First-principles data

With DFT (PBEsol), we obtain for Cs2RbFeF6 (I4/m) a unit cell volume of 386.5 Å³ and a number of formula units Z of 2. Calculations on Pd2NiSn (P4/mmm) with hybrid DFT (HSE06) yield a unit cell volume of 59.56 Å³ and a number of atoms in the cell of 4. Calculations on HgZn2S2Se (P3m1) with PET-OMat-S (machine-learned potential) yield a unit cell volume of 141.0 Å³, a number of formula units Z of 1 and a volume per atom of 23.50 Å³. With DFT (PBE), we obtain for LaAg (Pm-3m) a unit cell volume (Z = 1) of 56.24 Å³ and a volume per atom of 28.12 Å³. With DFT (r2SCAN), we obtain for V3ZnB8 (P6/mmm) a unit cell volume (Z = 1) of 98.28 Å³ and a volume per atom of 8.190 Å³. With r²SCAN+rVV10, we obtain for Nb9Se (P4/m) a unit cell volume of 176.4 Å³ and a number of atoms in the cell of 10. Calculations on Li2SbPO6 (R-3) with PET-MAD-S 1.6 (machine-learned potential) yield a unit cell volume (hexagonal axes) of 261.8 Å³, a number of atoms in the cell of 30 and a volume per atom of 8.728 Å³. Calculations on La2Bi (I4/mmm) with MACE-MPA-0 (machine-learned potential) yield a unit cell volume of 413.1 Å³ and a number of atoms in the cell of 12. Calculations on PbVN2 (R-3m) with PET-OMat-S (machine-learned potential) yield a unit cell volume (hexagonal axes) of 156.2 Å³ and a number of formula units Z of 3. With DFT (r2SCAN), we obtain for InAlTe2 (R-3m) a unit cell volume (hexagonal axes) of 345.2 Å³, a number of formula units Z of 3 and a volume per atom of 28.76 Å³. With DFT (r2SCAN), we obtain for Th2FeAl4Ge2 (I4/mmm) a unit cell volume (Z = 2) of 358.6 Å³. Calculations on CsRb3Tl2Ag2Te4 (Pm) with hybrid DFT (HSE06) yield a unit cell volume of 478.7 Å³ and a number of atoms in the cell of 12.